Computed values

FeB (No. 63) by r2SCAN => specific heat capacity at 300 K 0.554 J/(g K), molar electronic heat capacity C_e 0.6 J/(mol K)
Co2AlSn (No. 139) by PBEsol+DMFT => γ_el 24.220 mJ/(mol K²)
ZnNb4Se8 (No. 194) by r2SCAN => energy above the hull (EAH) 22 meV atom⁻¹, cohesive energy (E_coh) 4.63 eV per atom, density of states at the Fermi level 0.27 per eV per atom, bare Sommerfeld coefficient 8.3 mJ/(mol K²), density ρ 6.45 g/cm^3
TaPd3Zn2 (No. 123) by r2SCAN => energy above the hull (EAH) 27 meV atom⁻¹, cohesive energy (E_coh) 4.36 eV per atom, density of states at the Fermi level 0.37 per eV per atom, bare Sommerfeld coefficient 5.22 mJ/(mol K²), density ρ 11.94 g/cm^3, ΔH_f (incl. SOC) -0.491 eV per atom